1. Al4N2PSb (space group Cm, No. 8): PBEsol unit cell volume (16 atoms) 247.0 Å³